Simulation summary

Task: estimate the r²SCAN+rVV10 result for AgSn2SbSe4 (P2/m).
Answer: average Bader volume of Ag 19.7 Å³, average Bader volume of Sn 22.7 Å³, average Bader volume of Sb 23.1 Å³ and average Bader volume of Se 27.7 Å³

Task: estimate the r²SCAN result for the Ni-Au-Sn compound NiAuSn (F-43m).
Answer: average Bader volume of Ni 12.5 Å³, average Bader volume of Au 22.5 Å³ and average Bader volume of Sn 19.2 Å³

Task: estimate the r²SCAN result for the Mg-Rh-Pd compound Mg6RhPd5 (Cmmm).
Answer: average Bader volume of Mg 5.4 Å³, average Bader volume of Rh 26.3 Å³ and average Bader volume of Pd 25.3 Å³

Q: What does r²SCAN give for potassium calcium fluorocarbonate (P-6m2)?
A: The average Bader volume of K is 18.6 Å³, the average Bader volume of Ca is 11.8 Å³, the average Bader volume of C is 3.5 Å³, the average Bader volume of O is 15.3 Å³ and the average Bader volume of F is 17.7 Å³.